Simulation summary

Formula  Symmetry  Theory  Result
Nb5Fe4Pd intermetallic  C2/m  r2SCAN  cell volume 606.8 Å³; number of formula units Z 4; volume per atom 15.17 Å³
SiSn  Pnnm  r2SCAN  cell volume (8 atoms) 216.6 Å³
PtCuAsS2  Cmc21  HISS  cell volume (20 atoms) 345.4 Å³; volume per atom 17.27 Å³
In4GaBSb6  Cm  PBEsol  cell volume (24 atoms) 730.4 Å³; volume per atom 30.43 Å³
TeO2  Fm-3m  r²SCAN+D4  cell volume (12 atoms) 150.7 Å³; volume per atom 12.56 Å³
Li2GaAl3O4N2  Pmc21  r²SCAN+rVV10  cell volume 246.0 Å³; number of formula units Z 2
Y3AsS2  Immm  PBEsol  cell volume (Z = 2) 258.0 Å³; volume per atom 21.50 Å³
NbVS3 (niobium vanadium sulfide)  P312  r²SCAN+rVV10  cell volume (Z = 6) 519.3 Å³